Formula  Space group  Functional  Hyperbolic window width [eV]  Average interband ε₂ between 800 and 2500 nm
Ba4AgIn  P4/mmm  r2SCAN  0.00  25
La2Zn  C2/m  r2SCAN  0.00  60
CaMg5Sn6  Immm  r2SCAN  0.00  27
SrMgAg2Ge  Imm2  r2SCAN  0.00  17
La2Ag3InGa4  P-4m2  r2SCAN  0.00  29
HfGa4Al  P21/m  r2SCAN  0.00  61
BaAg8Zn4  I4/mmm  r2SCAN  0.00  43
Y5PtAu4  P4/mmm  r2SCAN  0.00  25